Computed values

Formula  Space group  Functional  Result
O₂RbSb  C2/c  LDA  unit cell volume 306.8 Å³; number of formula units Z 4; volume per atom 19.18 Å³
MgN₂Ti  Pmmn  PET-OMAD-S (machine-learned potential)  volume of the conventional unit cell (Z = 2) 94.52 Å³; volume per atom 11.81 Å³
Hf₂Sn  P6₃/mmc  r2SCAN  unit cell volume 127.9 Å³; number of formula units Z 2
Ga₃LaZn  P2₁/m  PET-OMat-S (machine-learned potential)  cell volume V 204.2 Å³; number of formula units Z 2